First-principles data

In the lab, Zn2SiO4 (willemite, R-3) shows a band gap of 5.4 eV. When Zn2SiO4-V [Imma, No. 74] is calculated with hybrid DFT (HSE06), the calculated widest gap near the Fermi level is 4.097 eV and the calculated gap between filled and empty levels is 4.097 eV.